Simulation summary

With r2SCAN, we obtain for Cd3Sm4 (space group I4/mmm) (along: 0 0 1) a σ_ideal (tension ∥ c) of 2.37 GPa and a critical tensile strain εc at peak stress of 10 %.